With r2SCAN, we obtain for Rh2TaIn [I4/mmm] a calculated bandgap energy of 0.00 eV.
Calculations on CaGa2SiN4 [I-42m] with r2SCAN yield a calculated bandgap energy of 2.26 eV.
Calculations on InAl2Sb3 [P63mc] with DD-r2SCANH with spin-orbit coupling yield a calculated bandgap energy of 1.19 eV.
Calculations on NaO3 [P21] (at 10 gigapascals) with PBEsol yield a calculated bandgap energy of 0.00 eV.
With GW (G₀W₀@r2SCAN), we obtain for Mg6GeO8 [Fm-3m] a calculated bandgap energy of 7.56 eV.
With HSE06, we obtain for Mo(PO4)2 [P-3m1] a calculated bandgap energy of 2.23 eV.
With HSE06, we obtain for Ra2NF [R-3m] a calculated bandgap energy of 1.70 eV.
Calculations on CaMgF4 [C2/c] with HSE06 yield a calculated bandgap energy of 9.39 eV.